First-principles data

Formula; Symmetry; Functional; Cell volume V (Z = 3) [Å³]
NbIrGa; P-62m, hexagonal; MS2; 137.0